{"formula": "Cs₃NaGe₄", "sg": "Cmcm, #63", "xc": "r2SCAN", "cell volume [Å³]": 1156, "number of atoms in the cell": 32, "volume per atom [Å³]": 36.14}
{"formula": "PbB₂Te₄", "sg": "I422, #97", "xc": "HSE06", "cell volume (14 atoms) [Å³]": 385.0}
{"formula": "Cd₃BeTe₄", "sg": "P-43m, #215", "xc": "r2SCAN+rVV10", "cell volume (Z = 1) [Å³]": 249.8, "volume per atom [Å³]": 31.23}
{"formula": "LiMo₃Se₆", "sg": "P-3m1, #164", "xc": "PBE+D3(BJ)", "cell volume (Z = 1) [Å³]": 183.4, "volume per atom [Å³]": 18.34}
{"formula": "In₂Ga₆Se₅S₃", "sg": "P3m1, #156", "xc": "r2SCAN+D3(BJ)", "cell volume [Å³]": 391.9, "number of atoms in the cell": 16}
{"formula": "CoRu3Pd4Si4", "sg": "I-42m", "xc": "PBEsol", "cell volume (Z = 2) [Å³]": 330.4}
{"formula": "rock-salt PbSe", "sg": "Fm-3m, #225", "xc": "r2SCAN+rVV10", "cell volume (Z = 4) [Å³]": 231.4}
{"formula": "La2Pt4In3Sn", "sg": "P-4m2", "xc": "r2SCAN", "cell volume [Å³]": 229.4, "number of atoms in the cell": 10}
{"formula": "LiTiPtGa", "sg": "P-43m, #215", "xc": "PBEsol", "cell volume (Z = 4) [Å³]": 227.0, "volume per atom [Å³]": 14.19}
{"formula": "Zn₃FeTi₄O₁₂", "sg": "R3, #146", "xc": "r2SCAN", "cell volume (hexagonal axes, 60 atoms) [Å³]": 616.8}
{"formula": "Hf₅NbPd₂", "sg": "I4/mmm, #139", "xc": "HSE12", "remark": "doubtful: it relaxed to a cell whose proportions differ from the given one's by over 8%", "cell volume (Z = 2) [Å³]": 317.0}
{"formula": "GaAl6Sb3As4", "sg": "C2/m", "xc": "HSE06", "cell volume [Å³]": 573.3, "number of atoms in the cell": 28}
{"formula": "IrSCl₃", "sg": "P2₁, #4", "xc": "r2SCAN+rVV10", "cell volume (20 atoms) [Å³]": 484.2}
{"formula": "SmAuSn", "sg": "P6₃mc, #186", "xc": "r2SCAN", "cell volume [Å³]": 145.9, "number of formula units Z": 2}
{"formula": "CaNiRhGa₂", "sg": "I-4m2, #119", "xc": "r2SCAN", "cell volume [Å³]": 173.0, "number of atoms in the cell": 10}
{"formula": "PbHgTe₂", "sg": "R3m, #160", "xc": "r2SCAN+D3(BJ)", "cell volume (hexagonal axes) [Å³]": 459.0, "number of formula units Z": 3}
{"formula": "Sr₂ZrTiO₆", "sg": "P4/mmm, #123", "xc": "LDA", "cell volume [Å³]": 126.5, "number of formula units Z": 1}
{"formula": "Ni₅Si", "sg": "Amm2, #38", "xc": "r2SCAN", "cell volume (12 atoms) [Å³]": 126.0, "volume per atom [Å³]": 10.50}
{"formula": "Cs₆H₂ClF₃", "sg": "Cm, #8", "xc": "HSE06", "cell volume [Å³]": 766.1, "number of formula units Z": 2, "volume per atom [Å³]": 31.92}
{"formula": "Mg₃ErTe₄", "sg": "Cmmm, #65", "xc": "PET-OMat-S (machine-learned potential)", "cell volume (Z = 2) [Å³]": 444.6}
{"formula": "Cu₂SnTe₃", "sg": "Cc, #9", "xc": "r2SCAN+rVV10", "cell volume [Å³]": 677.5, "number of formula units Z": 4}
{"formula": "Ba₂ScPaO₆", "sg": "Fm-3m, #225", "xc": "r2SCAN", "cell volume (Z = 4) [Å³]": 627.2, "volume per atom [Å³]": 15.68}
{"formula": "Re₂Se₃Te", "sg": "P3m1, #156", "xc": "PBE+D3(BJ)", "cell volume [Å³]": 242.5, "number of formula units Z": 2}
{"formula": "InB₄N₂P₃", "sg": "R3m, #160", "xc": "BEEF-vdW", "cell volume (hexagonal axes) [Å³]": 346.4, "number of atoms in the cell": 30}
{"formula": "BaSrTi₂O₆", "sg": "P4/mmm, #123", "xc": "MACE-MPA-0 (machine-learned potential)", "cell volume (10 atoms) [Å³]": 126.9}
{"formula": "MgGaGeAs₃", "sg": "Cc, #9", "xc": "r2SCAN+rVV10", "cell volume (Z = 4) [Å³]": 572.4, "volume per atom [Å³]": 23.85}
{"formula": "ZnWO3", "sg": "C2/m", "xc": "PBE", "cell volume [Å³]": 233.4, "number of atoms in the cell": 20}
{"formula": "Pb2IrBiO6", "sg": "R-3", "xc": "PBEsol", "cell volume (hexagonal axes, Z = 3) [Å³]": 429.6}
{"formula": "VMoN₂", "sg": "P-6m2, #187", "xc": "MACE-MPA-0 (machine-learned potential)", "cell volume (4 atoms) [Å³]": 37.05, "volume per atom [Å³]": 9.262}
{"formula": "MnRhP", "sg": "P4/nmm, #129", "xc": "r2SCAN", "cell volume [Å³]": 83.94, "number of atoms in the cell": 6}
{"formula": "InB2N3", "sg": "P3m1", "xc": "PET-MAD-S 1.6+D3(BJ) (machine-learned potential)", "cell volume (12 atoms) [Å³]": 104.6}
{"formula": "SnRu₁₅C₆₄O₆₄", "sg": "C2/m, #12", "xc": "r2SCAN+rVV10", "cell volume (288 atoms) [Å³]": 4409}